Simulation summary

With r2SCAN+U, we obtain for F3Mn (I4_1/a, no. 88) a unit-cell volume (Z = 8) of 561.0 Å³ and a volume per atom of 17.53 Å³.
Calculations on calcite-type GaBO3 (R-3c) with r2SCAN yield a unit-cell volume (hexagonal axes) of 258.3 Å³ and a number of formula units Z of 6.
Calculations on CuO8P2SrZn (P-1, no. 2) with r2SCAN+U+rVV10 yield a unit-cell volume of 298.7 Å³ and a number of atoms in the cell of 26.
With r2SCAN+rVV10, we obtain for orthorhombic BCr a unit-cell volume (8 atoms) of 65.58 Å³.